Simulation summary

orthorhombic PaS₂I (Pmmn) by r²SCAN + SOC => r2SCAN gap with the coupling 0.62 eV
monoclinic boron trifluoride (P2₁/c) by r²SCAN+rVV10 => mean electron effective mass 0.66 electron masses
orthorhombic lanthanum yttrium bismuth antimonide La₃YBi₃Sb (Amm2) by r²SCAN => formation energy -1.32 eV per atom
Sr4LaO(BO3)3 (Cm), electrons by r²SCAN + SOC => Seebeck coefficient at 900 K (doping 1e+18 per cm³) -579 μV/K, Seebeck coefficient at 900 K (doping 1e+19 per cm³) -382 μV/K, Seebeck coefficient at 900 K (doping 1e+20 per cm³) -196 μV/K, Seebeck coefficient at 900 K (doping 1e+21 per cm³) -55 μV/K
LaNi9In2 (P4/mbm), (100) surface, 12.3 Å film by r²SCAN => surface energy 1.80 J/m²
V6Ru5Ir (P2/m) by r²SCAN => electrons per atom (filled shells, V 3d) 3.8, band centre from the Fermi level (filled shells, V 3d) -2.61 eV, electrons per atom (filled shells, Ru 4d) 7.3, band centre from the Fermi level (filled shells, Ru 4d) -3.25 eV, electrons per atom (filled shells, Ir 5d) 7.9, band centre from the Fermi level (filled shells, Ir 5d) -4.00 eV
rhombohedral titanium chromium carbide TiCrC₂ (R-3m), without spin polarization by r²SCAN => volume 9.1 Å³ per atom
orthorhombic lutetium yttrium oxide Lu₇YO₁₂ (I2₁2₁2₁), at a temperature of 300 K by r²SCAN => lattice thermal conductivity 12 W/(m K), isotopically pure lattice thermal conductivity 12 W/(m K), lattice thermal conductivity in 100 nm grains 5.1 W/(m K), lattice thermal diffusivity 4.9 mm²/s, isochoric heat capacity 2.39 MJ/(m³ K), heat capacity weighted anharmonic linewidth percent of frequency 1.3